HfCoGe (space group Pnma), +2.4% biaxial strain in the (001) plane, other dimensions held
functional: PBEsol+DMFT
coefficient of the T-linear term in the electronic heat capacity: 7.161 mJ/(mol K²)

CuGa2 with Zn on 3 of 14 Ga sites
functional: r²SCAN
relative volume of formation: -6.38 %
enthalpy of formation: -0.0650 eV/atom
signed distance to the convex hull of competing phases (negative if stable): 0.021 eV/atom

Ti2CrCoPt2Al2 (space group Pmmm)
functional: PBEsol+DMFT
coefficient of the T-linear term in the electronic heat capacity: 15.424 mJ/(mol K²)

TiWB (space group Cmcm)
functional: r²SCAN
formation energy relative to the convex hull: 7 meV/atom
atomization energy per atom: 6.89 eV/atom
Fermi-level density of states: 0.45 per eV per atom
unrenormalised electronic heat capacity coefficient: 3.18 mJ/(mol K²)
ρ: 10.95 g cm⁻³
formation energy E_f calculated with spin–orbit coupling (SOC): -0.600 eV/atom

SrVS3 (space group Cmc21)
functional: PBEsol+DMFT
coefficient of the T-linear term in the electronic heat capacity: 23.000 mJ/(mol K²)

Ba3TaNbTiO9 (space group P3m1)
functional: PBEsol+DMFT
coefficient of the T-linear term in the electronic heat capacity: 16.52 mJ/(mol K²)

FeB (space group P-6m2)
functional: PBEsol+DMFT
coefficient of the T-linear term in the electronic heat capacity: 2.662 mJ/(mol K²)
experiment: FeB (Pnma): Sommerfeld coefficient 10.33 mJ/(mol K²)

SnTe (space group Pnma)
functional: r2SCAN+rVV10
phonon contribution to the entropy (T = 50 K): 22.8 J/(mol K)
phonon contribution to the entropy (T = 100 K): 48.8 J/(mol K)
phonon contribution to the entropy (T = 200 K): 80.6 J/(mol K)
phonon contribution to the entropy (T = 298 K): 100.0 J/(mol K)
phonon contribution to the entropy (T = 600 K): 134.6 J/(mol K)
phonon contribution to the entropy (T = 1000 K): 160.0 J/(mol K)
experiment: SnTe (Fm-3m): standard entropy 101 J/(mol K) (298 K)